Calculated properties

Calculations on a neutral Sc vacancy in ScBi3O6 (space group P21/c) (40-atom cell) with DFT-LDA yield a net spin magnetisation per cell of 0.994 μ_B and a maximum local spin moment of 0.187 μ_B.

With r2SCAN+U, we obtain for vanadyl molybdate (VMoO5) (space group No. 8) a Pugh's ductility index (B/G) of 1.62, a speed of sound (longitudinal) of 5.98 km s⁻¹, a v_t of 3.48 km s⁻¹, a Debye sound velocity v_D of 3.86 km s⁻¹, a θ_Debye of 501 K and a κ_ph,min of 1.4 W/m·K.

Calculations on Ra3TiS5 (space group No. 140) with r2SCAN+rVV10 yield an rms displacement of Ra along c at 298 K of 0.112 Å, an rms displacement of Ra perpendicular to c at 298 K of 0.106 Å, an rms displacement of Ti along c at 298 K of 0.079 Å, an rms displacement of Ti perpendicular to c at 298 K of 0.093 Å, an rms displacement of S along c at 298 K of 0.122 Å and an rms displacement of S perpendicular to c at 298 K of 0.122 Å.

With r2SCAN meta-GGA, we obtain for MgAuIn (space group No. 216) a ΔH_f of -0.46 eV/atom.